[GGA-PBE] Hf2CN (space group P4/mmm): volume of the conventional unit cell = 48.38 Å³, number of atoms in the cell = 4, volume per atom = 12.10 Å³
[GGA-PBEsol] ZrVS2 (space group Pmma): volume of the conventional unit cell = 120.4 Å³, number of formula units Z = 2
[SevenNet-l3i5 (machine-learned potential)] zirconium titanium oxide (Zr2TiO6) (space group Immm, No. 71): volume of the conventional unit cell (Z = 2) = 192.8 Å³
[GGA-PBEsol] intermetallic Ag3PtAlGa (space group Pm, No. 6): volume of the conventional unit cell (12 atoms) = 189.6 Å³, volume per atom = 15.80 Å³